- Cu3PSe4 (P-43m): PBEsol formation energy -0.1 eV per atom
- BeO (P42/mnm): PBEsol+D3 formation energy -2.8 eV per atom; vs measured: BeO (P63mc): formation enthalpy -599 kJ/mol (298 K)